{"formula": "intermetallic YPd₆Ga", "sg": "P4/mmm, #123", "xc": "DFT-r2SCAN", "remark": "metallic, and in good metals electrons carry most of the heat", "electronic thermal conductivity LσT at room temperature (Wiedemann–Franz) [W m-1 K-1]": 26, "B/G ratio": 3.29, "longitudinal elastic wave velocity (v_l) [km/s]": 4.55, "transverse sound velocity [km/s]": 2.12, "average sound velocity [km/s]": 2.38, "Debye temperature [K]": 282, "minimal lattice thermal conductivity (k_min) [W m-1 K-1]": 0.77}
{"formula": "hafnium telluride (Hf₃Te₂)", "sg": "I4/mmm, #139", "xc": "r2SCAN+rVV10", "remark": "metallic, and in good metals electrons carry most of the heat", "charge-carrier thermal conductivity LσT at room temperature calculated with r²SCAN [W m-1 K-1]": 12, "B/G ratio": 1.46, "longitudinal elastic wave velocity (v_l) [km/s]": 3.17, "transverse sound velocity [km/s]": 1.90, "average sound velocity [km/s]": 2.10, "Debye temperature [K]": 214, "minimal lattice thermal conductivity (k_min) [W m-1 K-1]": 0.46}
{"formula": "Sc₄As₃Se", "sg": "Cmmm, #65", "xc": "DFT-r2SCAN", "remark": "metallic, and in good metals electrons carry most of the heat", "electronic thermal conductivity LσT at room temperature (Wiedemann–Franz) [W m-1 K-1]": 44, "B/G ratio": 1.45, "longitudinal elastic wave velocity (v_l) [km/s]": 5.98, "transverse sound velocity [km/s]": 3.58, "average sound velocity [km/s]": 3.97, "Debye temperature [K]": 432, "minimal lattice thermal conductivity (k_min) [W m-1 K-1]": 0.98}
{"formula": "scandium zinc oxide (Sc₃ZnO)", "sg": "Cmcm, #63", "xc": "DFT-r2SCAN", "remark": "metallic, and in good metals electrons carry most of the heat", "electronic thermal conductivity LσT at room temperature (Wiedemann–Franz) [W m-1 K-1]": 14, "B/G ratio": 1.53, "longitudinal elastic wave velocity (v_l) [km/s]": 6.63, "transverse sound velocity [km/s]": 3.92, "average sound velocity [km/s]": 4.34, "Debye temperature [K]": 507, "minimal lattice thermal conductivity (k_min) [W m-1 K-1]": 1.2}
{"formula": "Ti₄SbN₂S", "sg": "P-6m2, #187", "xc": "DFT-r2SCAN", "remark": "metallic, and in good metals electrons carry most of the heat", "electronic thermal conductivity LσT at room temperature (Wiedemann–Franz) [W m-1 K-1]": 22, "B/G ratio": 1.93, "longitudinal elastic wave velocity (v_l) [km/s]": 7.08, "transverse sound velocity [km/s]": 3.92, "average sound velocity [km/s]": 4.37, "Debye temperature [K]": 548, "minimal lattice thermal conductivity (k_min) [W m-1 K-1]": 1.5}
{"formula": "intermetallic TaNb₂Ga", "sg": "P4/mmm, #123", "xc": "DFT-r2SCAN", "remark": "metallic, and in good metals electrons carry most of the heat", "electronic thermal conductivity LσT at room temperature (Wiedemann–Franz) [W m-1 K-1]": 34, "B/G ratio": 2.21, "longitudinal elastic wave velocity (v_l) [km/s]": 5.27, "transverse sound velocity [km/s]": 2.80, "average sound velocity [km/s]": 3.13, "Debye temperature [K]": 361, "minimal lattice thermal conductivity (k_min) [W m-1 K-1]": 0.91}
{"formula": "HfTi₂IrAu₂Al₃", "sg": "Amm2, #38", "xc": "DFT-r2SCAN", "remark": "metallic, and in good metals electrons carry most of the heat", "electronic thermal conductivity LσT at room temperature (Wiedemann–Franz) [W m-1 K-1]": 11, "B/G ratio": 2.31, "longitudinal elastic wave velocity (v_l) [km/s]": 4.88, "transverse sound velocity [km/s]": 2.55, "average sound velocity [km/s]": 2.86, "Debye temperature [K]": 332, "minimal lattice thermal conductivity (k_min) [W m-1 K-1]": 0.84}
{"formula": "intermetallic MoPt₄", "sg": "I4/m, #87", "xc": "DFT-r2SCAN", "remark": "metallic, and in good metals electrons carry most of the heat", "electronic thermal conductivity LσT at room temperature (Wiedemann–Franz) [W m-1 K-1]": 27, "B/G ratio": 2.46, "longitudinal elastic wave velocity (v_l) [km/s]": 4.79, "transverse sound velocity [km/s]": 2.46, "average sound velocity [km/s]": 2.76, "Debye temperature [K]": 331, "minimal lattice thermal conductivity (k_min) [W m-1 K-1]": 0.88}
{"formula": "intermetallic SrNiCu₂", "sg": "R3m, #160", "xc": "DFT-r2SCAN", "remark": "metallic, and in good metals electrons carry most of the heat", "electronic thermal conductivity LσT at room temperature (Wiedemann–Franz) [W m-1 K-1]": 110, "B/G ratio": 2.31, "longitudinal elastic wave velocity (v_l) [km/s]": 4.26, "transverse sound velocity [km/s]": 2.23, "average sound velocity [km/s]": 2.50, "Debye temperature [K]": 278, "minimal lattice thermal conductivity (k_min) [W m-1 K-1]": 0.68}
{"formula": "intermetallic Zr₅Ag", "sg": "P4/mmm, #123", "xc": "DFT-r2SCAN", "remark": "metallic, and in good metals electrons carry most of the heat", "electronic thermal conductivity LσT at room temperature (Wiedemann–Franz) [W m-1 K-1]": 10, "B/G ratio": 2.40, "longitudinal elastic wave velocity (v_l) [km/s]": 4.60, "transverse sound velocity [km/s]": 2.38, "average sound velocity [km/s]": 2.66, "Debye temperature [K]": 282, "minimal lattice thermal conductivity (k_min) [W m-1 K-1]": 0.66}
{"formula": "intermetallic Y₃PdAg₂", "sg": "P4/mmm, #123", "xc": "DFT-r2SCAN", "remark": "metallic, and in good metals electrons carry most of the heat", "electronic thermal conductivity LσT at room temperature (Wiedemann–Franz) [W m-1 K-1]": 36, "B/G ratio": 2.69, "longitudinal elastic wave velocity (v_l) [km/s]": 4.08, "transverse sound velocity [km/s]": 2.04, "average sound velocity [km/s]": 2.29, "Debye temperature [K]": 239, "minimal lattice thermal conductivity (k_min) [W m-1 K-1]": 0.56}
{"formula": "LaGeSb", "sg": "Cmcm, #63", "xc": "r2SCAN+rVV10", "remark": "metallic, and in good metals electrons carry most of the heat", "charge-carrier thermal conductivity LσT at room temperature calculated with r²SCAN [W m-1 K-1]": 33, "B/G ratio": 1.57, "longitudinal elastic wave velocity (v_l) [km/s]": 4.33, "transverse sound velocity [km/s]": 2.54, "average sound velocity [km/s]": 2.82, "Debye temperature [K]": 279, "minimal lattice thermal conductivity (k_min) [W m-1 K-1]": 0.58}